DFT results

formula & symmetry & theory & result \\
\hline
BaCaAuSi3 & Fmmm & r2SCAN & convex hull distance ΔE$_{hull}$ 47 meV/atom; E$_{coh}$ per atom 4.22 eV per atom; N(E$_F$) 0.18 per eV per atom; unrenormalized Sommerfeld coefficient γ$_0$ 2.58 mJ/(mol K²); ρ$_{calc}$ 5.30 g/cm³; heat of formation with spin-orbit effects included -0.638 eV per atom \\
monoclinic Pa$_2$ZrSe$_6$ & C2/m & r2SCAN+rVV10 & convex hull distance ΔE$_{hull}$ 91 meV/atom; E$_{coh}$ per atom 5.51 eV per atom; N(E$_F$) 0.19 per eV per atom; unrenormalized Sommerfeld coefficient γ$_0$ 3.96 mJ/(mol K²); ρ$_{calc}$ 6.35 g/cm³ \\